Calculated properties

According to r2SCAN, triclinic AuNi2Se4 (No. 2) has a second-order elastic constant C11 of 86.1 GPa, a second-order elastic constant C12 of 42.8 GPa, a second-order elastic constant C13 of 33.2 GPa, a second-order elastic constant C22 of 85.6 GPa, a second-order elastic constant C23 of 32.4 GPa and a second-order elastic constant C33 of 70.7 GPa.
At the r2SCAN + SOC level, holes in orthorhombic RbGeBr3 (No. 33) shows a thermopower at 300 K for a doping level of 1e+18 cm⁻³ of 352 uV/K, a thermopower at 300 K for a doping level of 1e+19 cm⁻³ of 168 uV/K and a thermopower at 300 K for a doping level of 1e+20 cm⁻³ of 51 uV/K.
According to r2SCAN, tetragonal Zn4Au5Mn (No. 123) has a Fermi-level DOS including spin-orbit effects of 0.28 per eV per atom.
At the PBEsol level, Ba3CaCo2Na2N2 (Fmmm) shows a volume of 22.9 Å^3/atom.
According to r2SCAN+rVV10 shifted to the HSE06 gap, rhombohedral GaTe (No. 160) has a computed absorption onset relative to the band gap of 0.99 eV, an energy at which direct absorption first reaches 10 per micrometre of 2.89 eV, an optical absorption coefficient for vertical transitions at a wavelength of 589 nm of 1.1 per μm and an ideal PCE at 0.5 μm absorber thickness (direct transitions only) of 12.4 %.
At the r2SCAN with HSE06 band edges level, Pt on the Ge site (Pt_Ge) in cubic In6PtGe2O9 (No. 225) (in the growth that favours it most) shows a defect formation energy with E_F halfway between the VBM and CBM of 6.41 eV.
At the PET-OMat-S (machine-learned potential) level, tetragonal NiRuHfSi2 (No. 119) shows a minimum optical phonon frequency ω_min at the Γ point (imaginary modes negative) of 102.5 cm^-1.
According to r2SCAN, TaRh3Al2 (P4/mmm) has a plasma frequency along the a axis of 5.5 eV and a plasma energy along the c axis of 5.3 eV.